DFT results

| formula | symmetry | method | remark | result |
|---|---|---|---|---|
| tungstenite (tungsten disulfide) | P6_3/mmc | HSE06 + spin-orbit coupling | - | undoped conductivity over relaxation time (900 K) 0.00086 ×10¹⁸ per Ω m s |
| Ag2CdGeS4 | I-42m | r2SCAN + spin-orbit coupling | The undoped crystal's own electrons and holes change the coefficient by 10 μV/K or more up to 10¹⁸ per cm³ at 900 K, and the second set's often at heavier doping and lower temperature too. Those values hang on the gap, and on giving electrons and holes the same relaxation time. r2SCAN usually makes a gap too narrow. HSE06 gives these bands a gap of 1.63 eV | undoped conductivity over relaxation time (600 K) 0.00069 ×10¹⁸ per Ω m s; undoped conductivity over relaxation time (900 K) 0.028 ×10¹⁸ per Ω m s |